Computed values

Q: What does DFT (r2SCAN) give for Hg2Zn2SeTe3 (space group P-4m2, no. 115)?
A: The unit cell volume (8 atoms) is 242.0 Å³.

Task: estimate the MACE-MPA-0+D3(BJ) (machine-learned potential) result for MgCdZn3Se5 (space group R3m).
Answer: unit cell volume (hexagonal axes) 738.1 Å³ and number of atoms in the cell 30

Task: estimate the r2SCAN+D3 result for strontium hafnate (space group Pnma, no. 62).
Answer: cell volume (20 atoms) 271.0 Å³

Task: estimate the DFT (r2SCAN) result for Au2HfIn (space group P4/mmm, no. 123).
Answer: unit cell volume (4 atoms) 78.40 Å³ and volume per atom 19.60 Å³

Q: What does DFT (r2SCAN) give for Ti2Ni2Ga (space group P42/mnm)?
A: The unit cell volume is 272.6 Å³ and the number of atoms in the cell is 20.

Q: What does r2SCAN+rVV10 give for TlAgHg2S4 (space group I-4, no. 82)?
A: The unit-cell volume is 406.9 Å³, the number of formula units Z is 2 and the volume per atom is 25.43 Å³.

Task: estimate the DFT (PBEsol) result for SnGe6Si (space group R3m, no. 160).
Answer: conventional cell volume (hexagonal axes) 573.7 Å³, number of formula units Z 3 and volume per atom 23.91 Å³

Task: estimate the SevenNet-0 (machine-learned potential) result for Ca2Pd3Ge (space group R-3m, no. 166).
Answer: unit cell volume (hexagonal axes, 18 atoms) 344.0 Å³ and volume per atom 19.11 Å³

Task: estimate the DFT (r2SCAN) result for CsPbH (space group P21/m).
Answer: volume of the unit cell 216.2 Å³ and number of formula units Z 2

Q: What does PET-OMAD-S (machine-learned potential) give for Ag3AuC4N4S4 (space group P1, no. 1)?
A: The volume of the conventional unit cell (16 atoms) is 288.6 Å³ and the volume per atom is 18.04 Å³.

Q: What does LAK give for PbSrPt2O6 (space group P-6m2)?
A: The unit cell volume (10 atoms) is 145.8 Å³.

Q: What does r2SCAN+rVV10 give for Cs2BaCl4 (space group Pnma)?
A: The unit cell volume is 1061 Å³ and the number of atoms in the cell is 28.

Q: What does r2SCAN+U+rVV10 give for CuPuH2Cl8 (space group P-1, no. 2)?
A: The volume of the conventional unit cell is 278.4 Å³ and the number of formula units Z is 1.

Q: What does DFT (r2SCAN) give for Ti5Pt5AlGe2Si2 (space group I-4m2)?
A: The unit cell volume is 519.9 Å³ and the number of formula units Z is 2.

Q: What does DFT (PBEsol) give for CoPt2Ni9 (space group P-3m1)?
A: The unit-cell volume is 135.4 Å³ and the number of formula units Z is 1.

Q: What does vdW-DF give for bcc antimony?
A: The cell volume is 59.73 Å³ and the number of atoms in the cell is 2.

Q: What does DFT (r2SCAN) give for Pb3MoO6 (space group C2/m, no. 12)?
A: The cell volume (Z = 2) is 309.4 Å³ and the volume per atom is 15.47 Å³.

Q: What does PET-OMAD-S (machine-learned potential) give for Ba2TiSnO6 (space group P4/mmm)?
A: The cell volume V (Z = 1) is 133.0 Å³.

Task: estimate the optB86b-vdW result for Hf2Ge2PI (space group P4mm, no. 99).
Answer: cell volume (6 atoms) 119.8 Å³ and volume per atom 19.96 Å³

Task: estimate the rVV10 result for Cu2S (space group C2/m).
Answer: unit-cell volume (Z = 4) 185.2 Å³

Q: What does DFT (PBEsol) give for SnGe2 (space group Cmcm, no. 63)?
A: The volume of the unit cell (Z = 8) is 635.5 Å³.

Task: estimate the r2SCAN+rVV10 result for Li2HgO2 (space group I4/mmm, no. 139).
Answer: conventional cell volume (10 atoms) 137.2 Å³

Q: What does r2SCAN+rVV10 give for Y2SiBr2 (space group R-3m, no. 166)?
A: The conventional cell volume (hexagonal axes, 15 atoms) is 427.7 Å³.

Q: What does r2SCAN+rVV10 give for gamma-cuprous iodide (space group F-43m, no. 216)?
A: The volume of the unit cell is 213.8 Å³, the number of formula units Z is 4 and the volume per atom is 26.72 Å³.

Q: What does DFT (r2SCAN) give for BaPbO2 (space group P4/mmm, no. 123)?
A: The volume of the conventional unit cell (4 atoms) is 78.25 Å³ and the volume per atom is 19.56 Å³.

Q: What does DFT (r2SCAN) give for Rb4Sr(O2)3 (space group P3, no. 143)?
A: The volume of the conventional unit cell is 207.5 Å³ and the number of formula units Z is 1.

Task: estimate the hybrid DFT (HSE06) result for La3AlO6 (space group Cmc21, no. 36).
Answer: conventional cell volume 618.8 Å³ and number of formula units Z 4

Task: estimate the DFT (PBEsol) result for ordered Rb2Se0.5Te0.5 (space group R-3m, no. 166).
Answer: volume of the unit cell (hexagonal axes, 18 atoms) 826.9 Å³

Task: estimate the r2SCAN+rVV10 result for GaSn2Bi (space group I-42d, no. 122).
Answer: unit cell volume (Z = 4) 532.3 Å³

Q: What does DFT (r2SCAN) give for sodium niobium oxide (space group Pna21, no. 33)?
A: The unit cell volume is 236.8 Å³ and the number of atoms in the cell is 20.

Task: estimate the DFT (PBEsol) result for Ga2Al5P4Bi3 (space group R3m, no. 160).
Answer: cell volume V (hexagonal axes, 42 atoms) 1040 Å³ and volume per atom 24.75 Å³

Task: estimate the hybrid DFT (HSE06) result for Mg2HgCdS4 (space group I-42m, no. 121).
Answer: unit cell volume (16 atoms) 386.1 Å³